Formula	Symmetry	Case	Method	Remark	Result	expt.
Hf₃Mn₂Ga	P4/mmm	-	r2SCAN	-	volume-normalised absorption cross-section of a small spherical particle in water over 400–700 nm 7.9 μm²/μm³; volume-normalised absorption cross-section of a small spherical particle in water over 700–1350 nm 3.3 μm²/μm³	-
boron carbide (B₁₃C₂)	-	-	r2SCAN	-	mean B on-site force constant 327 N/m; mean C on-site force constant 536 N/m	-
Sr₄As₂HBr	R3̄m	-	MS1	-	electron effective mass 0.68 m_0	-
CaTi₂SnO₆	Amm2	-	r2SCAN	signs depend on the cell's orientation	linear electrooptic coefficient r51 (electronic only) -3.52 pm/V; linear electrooptic coefficient r42 (electronic only) -3.35 pm/V; linear electrooptic coefficient r13 (electronic only) -3.34 pm/V; linear electrooptic coefficient r23 (electronic only) -3.14 pm/V; linear electrooptic coefficient r33 (electronic only) -1.50 pm/V	-
V₃MoRu₂	P4/mmm	-	r2SCAN	metallic, and in good metals electrons carry most of the heat	electronic thermal conductivity LσT at room temperature (Wiedemann–Franz) 14 W m-1 K-1; bulk/shear modulus ratio 2.31; longitudinal speed of sound 6.63 km/s; transverse sound velocity 3.47 km/s; vm 3.89 km/s; Debye temperature 484 K; lower limit of lattice thermal conductivity 1.3 W m-1 K-1	-
RbTlZnF₆	P312	-	r2SCAN	-	calculated smallest same-k valence-to-conduction gap with SOC 3.60 eV	-
KNaPb2Cl6	R3	-	r2SCAN+rVV10	-	energy above the hull (EAH) 61 meV/atom; cohesive energy 3.33 eV/atom; crystal density 3.78 g/cm3; formation enthalpy with spin-orbit coupling -1.656 eV/atom	-
Ho3N2	P-3m1	-	r2SCAN	-	crystal density 9.75 g/cm3; energy above the convex hull of competing phases 28 meV/atom; D(EF) 0.27 per eV per atom	-
La₃AlCrSe₇	P1	-	r2SCAN+rVV10	-	root-mean-square displacement of lanthanum atoms along a at 298 K 0.113 Å; rms displacement u_rms of La along [010] at T = 298 K 0.095 Å; √⟨u_c²⟩ of La at 298 K 0.095 Å; root-mean-square displacement of aluminum atoms along a at 298 K 0.089 Å; rms displacement u_rms of Al along [010] at T = 298 K 0.104 Å; √⟨u_c²⟩ of Al at 298 K 0.104 Å	-
U₂PN₂	P3̄m1	-	SevenNet-0 (machine-learned potential)	-	enthalpy of formation -1.4 eV/atom	-
Au₄Zn₂In	Cmcm	-	r2SCAN	-	mean Au Bader volume 21.0 Å3; mean Zn Bader volume 11.9 Å3; mean In Bader volume 16.7 Å3	-
NaCdPO₄	Pnma	at 300 K	r2SCAN	-	percentage ratio of third-order to harmonic forces under classical thermal sampling 14; % of heat-carrying phonon scattering from 4ph processes 8; coherences' conductivity κC as a percentage of total lattice thermal conductivity 13	-
BaCl2	P42/mnm	(110) surface	r2SCAN+rVV10	-	γ_surf 0.3 J m-2	-
SbS8Cl3	P-1	-	r2SCAN+rVV10	-	EFG tensor eigenvalue Vzz for Sb -23.2 ×10²¹ V/m²; electric field gradient asymmetry η at the antimony nucleus 0.25; magnitude of e²qQ/h at the Sb site 305 MHz; highest zero-field quadrupole resonance frequency of the Sb nuclei 90.4 MHz	-
C₈H₂₂Al₂F₂N₂O₈P₂	P1̄	-	r2SCAN and r2SCAN+rVV10	-	ωLO,max 3147 cm-1	-
Na₄CdAs₂	R3̄m	+2.4% biaxial strain in the (0001) plane, other dimensions held	GW (G0W0@r2SCAN)	-	calculated bandgap 1.4 eV	-
YOs₂P₂	I4/mmm	-	PET-OMat-S (machine-learned potential)	-	lowest q = 0 optical phonon frequency ν_opt (minus sign if imaginary) 69.73 cm-1	-
Hf₂Ni₂Cu₃	C2/m	-	r2SCAN	-	unscreened Drude plasma frequency ħω_p 4.12 eV; smallest principal value of unscreened ħω_p 3.64 eV; lowest volume plasmon energy Ep 14.91 eV; localized surface plasmon resonance quality factor −ε1/ε2 at 633 nm 0.08; αs (opaque sample) 38 %; VLT (10 nm film) 26 %	-
pyrite-type OsSe₂	-	-	r2SCAN	-	Os 5d projected DOS at the Fermi level (states/eV per Os atom) 0.040; Se 4p projected DOS at the Fermi level (states/eV per Se atom) 0.005	-
AgCuIn₂Te₄ (110)	I4̄	outermost layer CuInTe₂, subsurface Te, from the bulk band edges	r2SCAN+rVV10	-	VBM depth below vacuum 5.0 eV	-
Bi₂TeS₂	R3m	temperature: 900, bands: hse06, carriers: holes, doping: 19	strained cells' stresses (r2SCAN+rVV10)	-	P-wave modulus M as provided to AMSET 62 GPa	-
Sr₂BiI	R3̄m	-	HSE06	-	calculated lowest direct bandgap 1.58 eV	-
La₃Nb₂N₆	I4/mmm	-	r2SCAN	without LO-TO splitting	maximum zone-center phonon frequency (no LO-TO splitting) 710 cm-1	-
CoPt	Cmcm	-	r2SCAN	-	magnetic moment 1.2 μB/atom	CoPt (tetragonal, P4/mmm): saturation moment per atom = 1.18 μB (low temperature)
YSc₂Ge₄	Immm	-	PBEsol	-	enthalpy of formation -0.8 eV/atom	-
amorphous Hf₂₃.₅Al₁₇O₃₄N₂₅.₆	-	-	r2SCAN+rVV10	a learned potential made the glass	mass per unit volume 7.628 g/cm3; E 167.182 GPa; average cation coordination number 5.220; mean nearest-neighbour bond distance 2.029 Å; formation energy relative to the pure elements -2.617 eV/atom	-
LiTaO₃	Pnma	Ta interstitial	HSE06	From another starting structure this defect rearranged the whole cell, so a lower form exists, its energies are upper limits, and its levels may be wrong	transition level ε(5+/4+) measured from the VBM 3.26 eV; transition level ε(5+/4+) measured down from the CBM 0.98 eV; transition level ε(2+/+) measured from the VBM 3.39 eV; transition level ε(2+/+) measured down from the CBM 0.85 eV	-
BaSr₂RuO₆	P2₁/c	-	r2SCAN	-	free-carrier plasma frequency 0.36 eV; Fermi velocity vF (rms) 0.55 ×10⁵ m/s; ρλ 226 ×10⁻¹⁶ Ω m²; ħω_p,min 0.35 eV; max. plasma freq. 0.38 eV; figure of merit ρλ along the optimal transport axis 209 ×10⁻¹⁶ Ω m²	-
m-HfO₂	-	pair made of a Si atom occupying a Hf lattice site and an O vacancy	HSE06	some electrons of Si_Hf–v_O(-4) may be the host's own; some electrons of Si_Hf(-2) may be the host's own	E_bind (energy cost of separating the pair) for EF at the CBM 1.30 eV	-
CaAlSiN₃	P2₁	hole carriers	r2SCAN + SOC	-	Seebeck coefficient (1e+18 cm⁻³ doping, 300 K) 642 μV K⁻¹; Seebeck coefficient (1e+19 cm⁻³ doping, 300 K) 444 μV K⁻¹; Seebeck coefficient (1e+20 cm⁻³ doping, 300 K) 250 μV K⁻¹; Seebeck coefficient (1e+21 cm⁻³ doping, 300 K) 85 μV K⁻¹	-
YbTaF₇	P2₁/m	-	r2SCAN	-	EFG tensor eigenvalue Vzz for Ta -6.63 ×10²¹ V/m²; electric field gradient asymmetry η at the tantalum nucleus 0.44; magnitude of e²qQ/h at the Ta site 508 MHz; highest zero-field quadrupole resonance frequency of the Ta nuclei 107 MHz	-
Zr₃VCo₈	R3m	-	r2SCAN	-	enthalpy of formation -0.2 eV/atom	-